crystal & symmetry & theory & result \\
\hline
K2NiF4-type Ba$_{2}$O$_{4}$Sn & - & PBE & volume of the conventional unit cell 237.5 Å³; number of formula units Z 2; volume per atom 16.97 Å³ \\
Se$_{4}$SiSn & P$\bar{3}$m1 & MACE-MPA-0 (machine-learned potential) & unit cell volume (12 atoms) 546.8 Å³; volume per atom 45.57 Å³ \\
Bi$_{2}$Sb$_{2}$Se$_{3}$Te$_{3}$ & Cm & PBE+D4 & unit-cell volume 613.9 Å³; number of formula units Z 2 \\
CoNi7 & Fm-3m & PBEsol & conventional cell volume 332.3 Å³; number of formula units Z 4 \\